Within PET-MAD scaled to r²SCAN, in a cluster expansion on structures that the potential relaxed and DFT didn't, SrCuSi in P-6m2 (pair: Cu Si) is found to have a critical temperature for disordering from a machine-learned interatomic potential's cluster expansion, scaled to density functional theory of 800 K, a temperature of complete disorder from a cluster expansion fitted to a machine-learned potential and scaled to DFT of 890 K, a degree of antisite disorder at T = 1000 K from an ML-potential cluster expansion rescaled to DFT of 49 % and a chemical ordering energy from a cluster expansion fitted to a machine-learning potential and rescaled to DFT of 51 meV atom⁻¹.
Within PET-OMATPES scaled to r²SCAN, in a cluster expansion on structures that the potential relaxed and DFT didn't, NiCuAl3 in P3m1 (pair: Cu Ni) is found to have a critical temperature for disordering from a machine-learned interatomic potential's cluster expansion, scaled to density functional theory of 210 K, a temperature of complete disorder from a cluster expansion fitted to a machine-learned potential and scaled to DFT of 220 K, a degree of antisite disorder at T = 1000 K from an ML-potential cluster expansion rescaled to DFT of 50 % and a chemical ordering energy from a cluster expansion fitted to a machine-learning potential and rescaled to DFT of 6 meV atom⁻¹.